formula, symmetry, functional, result
SmSbTe, P4/nmm, r2SCAN meta-GGA, cell volume 176.5 Å³; number of formula units Z 2
Be2Zr, P6/mmm, DFT-LDA, cell volume (3 atoms) 38.98 Å³
Si2GeO6, C2, MACE-MPA-0+D3(BJ) (machine-learned potential), cell volume 233.8 Å³; number of atoms in the cell 18
RbCeHgSe3, Cmcm, r²SCAN+rVV10, cell volume (Z = 4) 739.7 Å³; volume per atom 30.82 Å³
BiSbSe3, Cc, revTPSS, cell volume 549.2 Å³; number of formula units Z 4
K2MnPdCl6, P4/m, r²SCAN+U, cell volume 244.0 Å³; number of formula units Z 1; volume per atom 24.40 Å³
V2WSi6, C222, PET-MAD-S 1.6 (machine-learned potential), cell volume 228.3 Å³; number of formula units Z 2
Ni2VPO7, Cm, HSE06 hybrid DFT, cell volume 244.0 Å³; number of atoms in the cell 22
CaCdSi, P6_3/mmc, PET-OMat-S (machine-learned potential), cell volume 140.7 Å³; number of atoms in the cell 6; volume per atom 23.45 Å³
Hf2SnSSe5, P3m1, r²SCAN+rVV10, cell volume (Z = 1) 226.4 Å³
MgNiIrSn, F-43m, r2SCAN meta-GGA, cell volume (Z = 4) 243.0 Å³
Ag2Au6Sn, Imm2, r2SCAN meta-GGA, cell volume (18 atoms) 325.1 Å³